Computed values

[PBEsol] monoclinic Hg6SeTe5 (space group P2), chlorine substituting for tellurium (site 1 of 3), substitution level 1/10: calculated largest energy gap near the Fermi level = 0.207 eV, calculated energy separation between the highest filled and lowest empty states = 0.000 eV
[HSE06] RbGaBr6 (space group P1), Te substituting for Br (site 3 of 6), 1 in 18 (remark: doubtful): calculated largest energy gap near the Fermi level = 1.323 eV